First-principles data

* Co3CdN [No. 221]: r2SCAN meta-GGA elastic constant (C11) 348 GPa, elastic constant (C12) 126 GPa, elastic constant (C44) 87.6 GPa
* ScSn [Cmcm]: DFT-LDA lowest optical phonon at the zone centre (negative if imaginary) 72.46 cm⁻¹
* TlTbS2 [R-3m], holes: r2SCAN + SOC highest power factor over relaxation time (with a coefficient of at least 100 microvolt per K, 900 K) 14 ×10¹⁰ W/(m K² s)
* a-N-Si (42.9 at.% Si, balance N), Ir_Si defect, site average: HSE06 hybrid DFT (remark: this method missed its lab check in oxides; a learned potential made the glass) vertical level above valence band (charge +1 to 0) 1.66 eV, vertical level below conduction band (charge +1 to 0) 2.55 eV, vertical level above valence band (charge 0 to -1) 2.43 eV, vertical level below conduction band (charge 0 to -1) 1.78 eV, vertical level above valence band (charge -1 to 0) 0.84 eV, vertical level below conduction band (charge -1 to 0) 3.37 eV
* Cd6SSeTe4 [No. 156], neutral V_Te defect (site 1 of 4), 36-atom simulation cell: r2SCAN meta-GGA mean outward shift of the defect site's first shell of neighbours -0.421 Å, largest shift of a host atom 0.897 Å
* Ca3Y2NpN6 [No. 12]: r2SCAN meta-GGA energy above hull 0.0 meV/atom, cohesive energy 5.59 eV/atom, density 5.85 g/cm³, formation energy with spin-orbit coupling -1.641 eV/atom
* Ba2MgAu3Ge4 [No. 115]: r2SCAN meta-GGA electrons per atom (filled shells, Ge 4p) 3.4, band centre from the Fermi level (filled shells, Ge 4p) -2.59 eV
* Bi2AlCrO6 [No. 146], calculated at 600 K: r2SCAN+U lattice thermal conductivity within one 100 nm grain (a) 2.0 W/(m K), lattice thermal conductivity within one 100 nm grain (b) 2.0 W/(m K), lattice thermal conductivity within one 100 nm grain (c) 1.9 W/(m K)
* YGe2Si [Cmcm]: r2SCAN+rVV10 formation energy -0.5 eV/atom
* 4H-carborundum, O_C–O_i center: HSE06 hybrid DFT net spin moment (charge +2) 0 μB, net spin moment (charge 0) 0 μB
* cubic perovskite cesium strontium trifluoride, (100) surface, a half layer of CsF termination above SrF2: r2SCAN meta-GGA outer atoms move out from slab middle (Cs) -0.21 Å, outer atoms move out from slab middle (F) -0.07 Å
* Ba2Ca2SbAsO [I4mm]: r2SCAN+rVV10 mean Bader basin volume (Ba) 29.6 Å³, mean Bader basin volume (Ca) 13.7 Å³, mean Bader basin volume (Sb) 50.4 Å³, mean Bader basin volume (As) 44.5 Å³, mean Bader basin volume (O) 16.7 Å³
* HgCd2S3 [No. 36]: HSE06 + SOC undoped Seebeck coefficient with scattering by density of states (900 K) -880 μV/K
* La5CuBi3 [P63/mcm]: r2SCAN+rVV10 electrons per atom (filled shells, La 5d) 2.2, band centre from the Fermi level (filled shells, La 5d) -1.78 eV, electrons per atom (filled shells, La 4f) 0.1, band centre from the Fermi level (filled shells, La 4f) -1.60 eV, electrons per atom (filled shells, Cu 3d) 9.7, band centre from the Fermi level (filled shells, Cu 3d) -3.19 eV
* iridium trifluoride (01-12)/monoclinic bismuth vanadate (010) heterointerface: r2SCAN+rVV10 with HSE06 band edges valence offset (film less substrate) 1.31 eV, conduction offset (film less substrate) 1.40 eV
* theta-aluminum(III) oxide, Mg_Al–V_Al center: PBE0 (remark: the host may rearrange around Mg_Al–v_Al(+1); Mg_Al–v_Al can rearrange into a lower defect; the host may rearrange around v_Al(+1)) binding energy (positive if they attract) (Mg_Al(0) + v_Al(+1) → Mg_Al–v_Al(+1)) 0.61 eV
* ordered Ta0.25Nb0.75W0.5Mo1.5 [No. 71]: r2SCAN meta-GGA nearest neighbours (Nb–Mo) 2.74 Å, nearest neighbours (W–Mo) 2.74 Å, nearest neighbours (Ta–Mo) 2.76 Å
* BiMn2SnO6 [P1]: r2SCAN+U elastic constant (C44) 48.3 GPa, elastic constant (C55) 54.9 GPa, elastic constant (C66) 62.6 GPa, elastic constant (C14) 10.0 GPa, elastic constant (C15) -1.5 GPa, elastic constant (C16) 10.1 GPa
* La3AlS6 [No. 156]: r2SCAN meta-GGA electron effective mass 1.68 m_e
* double perovskite Sr2InOsO6, (001) surface, O termination above 2 Sr, from the bulk band edges: HSE06 hybrid DFT surface ionization energy 3.7 eV
* BaMgCu2 [No. 194]: r2SCAN meta-GGA nearest neighbours (Mg–Cu) 2.64 Å, nearest neighbours (Ba–Cu) 3.12 Å
* Y6In2C [No. 225]: r2SCAN meta-GGA bulk modulus 60 GPa
* Mo3Cr [No. 129], double counting: fixed, bands: r2scan, kelvin: 600: r2SCAN+DMFT at 600 K with a fixed double counting magnetic ions' share of the states at the poorer edge of the gap by DMFT, taken as 0 if there is no gap or a wide band sets it 0.00 %
* GeNb2Te4 [P21/c], Nb vacancy, site 4e at 0.14 0.71 0.75, in the growth that favours it most: r2SCAN+rVV10 with HSE06 band edges (remark: further charges may be stable) formation energy with Fermi level in mid gap 1.06 eV
* calcium sulfate (010)/Ca2ZnN2(001) heterointerface: r2SCAN+rVV10 with HSE06 band edges valence offset (film less substrate) -5.23 eV, conduction offset (film less substrate) 1.39 eV
* CaLu2O4 [No. 227]: HSE06 hybrid DFT calculated smallest direct gap 5.500 eV
* ZnLaPt [No. 129]: DFT (PBEsol) (remark: without LO-TO splitting) highest zone-center phonon 172 cm-1
* TaNbC [No. 156]: r2SCAN meta-GGA states at the Fermi level per eV per atom of its element (Ta 5d) 0.29, states at the Fermi level per eV per atom of its element (Nb 4d) 0.34, states at the Fermi level per eV per atom of its element (C 2p) 0.029
* Ca2Mg2CuP3 [No. 194]: an optimally tuned hybrid (PBE-based) tuned share of exact exchange at short range 21.5 %, spread of the Wannier function that it's tuned on 3.35 Å²
* RhIr2Zn8 [No. 71]: r2SCAN meta-GGA interband ε2 (3 eV) 11, interband ε2 (5 eV) 9.6
* Nb12CrGa5C6 [Amm2]: r2SCAN meta-GGA largest atomic moment 3.25 μB, magnetisation 0.00 T, size of the spin polarisation at Fermi level 0.00 %, lead of parallel spins over the best other order -5 meV per magnetic atom
* BeO [Pm-3n]: r2SCAN meta-GGA elastic constant (C11) 409 GPa, elastic constant (C12) 66.2 GPa, elastic constant (C44) 65.8 GPa